First-principles data

| compound | symmetry | system | theory | remark | result | lab value |
|---|---|---|---|---|---|---|
| Mg2V2O7 | C2/c | - | r2SCAN meta-GGA | - | formation energy -2.77 eV/atom | Mg2V2O7 (phase not stated): formation enthalpy -2.6707 eV/atom (298 K) |
| RhO2 | Pa-3 | - | r2SCAN meta-GGA | - | bulk modulus 286 GPa | - |
| manganese dicyanamide (MnC4N6) | - | - | r2SCAN meta-GGA | - | elastic constant (C44) 14.8 GPa; elastic constant (C55) 0.0 GPa; elastic constant (C66) 14.7 GPa | - |
| BaLa5Cr5TiO18 | P3 | - | r²SCAN+U | - | effective density of valence states at 300 K 6.2e+20 per cm³; distance to the next valence band of its spin 0.02 eV; distance to the valence top of the other spin 0.01 eV | - |
| B3N2P | Imm2 | under biaxial strain of +2.4% in the (100) plane | DFT (PBEsol) | - | lowest optical phonon at the zone centre (negative if imaginary) 361.2 cm⁻¹ | - |
| cubic TiCoSb(110) on top of cubic Ge(100), coincidence cell 2 | - | - | r²SCAN+rVV10 | - | shortest distance across 2.25 Å; interface dipole -0.787 eV | - |
| CaCu3O4 | Cmmm | - | r2SCAN meta-GGA | - | elastic constant (C44) 12.8 GPa; elastic constant (C55) 15.9 GPa; elastic constant (C66) 78.2 GPa | - |
| LaHgHfAs3 | P21/m | - | r²SCAN+D3(BJ) | - | formation energy -0.96 eV/atom | - |
| Hf2ON2 | P1 | hafnium interstitial | HSE06 hybrid DFT | further charges may be stable | transition level above valence band (+1/0) 2.80 eV; transition level below conduction band (+1/0) 0.35 eV; transition level above valence band (0/-3) 3.11 eV; transition level below conduction band (0/-3) 0.05 eV; transition level above valence band (-3/-4) 3.14 eV; transition level below conduction band (-3/-4) 0.02 eV | - |
| C18H10S4 | P-1 | under 4 GPa | rVV10 | - | electron effective mass 0.72 m_e | - |
| SnWO5 | Amm2 | fixed IrWO5 cell | r2SCAN meta-GGA | - | lowest optical phonon at the zone centre (negative if imaginary) -189.2 cm⁻¹ | - |
| Cs3Pm2HoS6 | C2/m | - | r²SCAN+rVV10 | 4f levels left out | energy above hull 5 meV/atom; density 4.88 g/cm³ | - |
| Pt4NbV3 | I4/mmm | - | DFT (PBEsol) | - | formation energy -0.59 eV/atom | - |
| Aurivillius-phase BaBi2Nb2O9 | - | - | r²SCAN + spin-orbit coupling | - | undoped Seebeck coefficient (a, 900 K) -816 μV/K | - |
| Hf4MnRu3 | P4/mmm | - | r2SCAN meta-GGA | - | mean field temperature 101 K; Curie Weiss temperature 101 K; magnon bandwidth 294 meV | - |
| CrSnO4 | C2/m | - | r²SCAN+U | - | magnetisation 0.36 T | - |